Calculated properties

With HSE06, we obtain for WO(P2O7) [C2/m, #12] a theoretical Eg^dir of 3.62 eV.

With HSE06, we obtain for bismuth selenochloride [C2/m, #12] a theoretical Eg^dir of 2.26 eV.

Calculations on lithium azide [R-3m, #166] with r2SCAN yield a theoretical Eg^dir of 4.63 eV.

With HSE06, we obtain for zirconium nitride fluoride [R-3m, #166] a theoretical Eg^dir of 3.19 eV.